formula, space group, system, functional, remark, heat of formation [eV per atom]
RbLiTl2O4, R3m, -, r2SCAN, -, -1.16
Rb6TeSe2, Immm, -, PBEsol, -, -1.03
NaCeTe2, I4_1/amd, -, r2SCAN, -, -1.59
silver thiophosphate, I-42m, -, r2SCAN, -, -0.25
Rb2LiRhH6, P-3m1, -, r2SCAN+rVV10, -, -0.47
TlLaCd3Se5, R3m, -, r2SCAN+rVV10, -, -1.08
BaFeH8, I-4m2, -, HSE06, -, -0.17
DyCo4B4, P4_2/nmc, -, r2SCAN, -, -0.44
yttrium thiophosphate, I-4, -, AM05, -, -0.86
Ca7SCl12, R-3, -, r2SCAN, -, -2.69
Sc2CuC, P63/mmc, -, PBE, -, -0.30
Na2GeTeO6, P21/c, -, r2SCAN, -, -1.57
Cs2TlBiF6, I4/m, -, r2SCAN, -, -2.62
germanane (germanium monohydride), P-3m1, -, r2SCAN+rVV10, -, 0.11
NiAsSe, P213, -, r2SCAN, -, -0.31
WMoTe4, Pm, "nanosheet, number of layers: 1", vdW-DF, -, 0.00
VPS, Immm, -, PBE, -, -0.66
SrTlPb2, P4/mmm, -, PBEsol, -, -0.36
ErYCl6, P-3, -, r2SCAN, -, -2.59
Ca5Sn3, P6_3/mcm, -, r2SCAN+rVV10, -, -0.73
CsBi2O5F, I4_1md, -, r2SCAN, -, -1.29
TlThTe, P4/nmm, -, PBEsol, -, -0.74
HgSiS3, F222, -, PBE, -, -0.43
NaCl-type tin antimonide, -, -, r2SCAN+rVV10, -, -0.01
PdCuSn2, P-3m1, -, PBEsol, -, -0.31
Sr2Mn2CuSb4, P4mm, -, r2SCAN, -, -0.64
TlGaBi2, P-4m2, -, MACE-MPA-0 (machine-learned potential), doubtful, 0.05
B2 ScCu, Pm-3m, -, PBE, -, -0.28
Tl2AuNbO4, Cm, -, r2SCAN+rVV10, -, -1.53
Pb2CdSe3, P-3m1, -, PBEsol, -, -0.50
Rb2Cd2O3, P21/c, -, r2SCAN, -, -1.26
Rb2MoF6, I4/mmm, -, r2SCAN+U, -, -2.97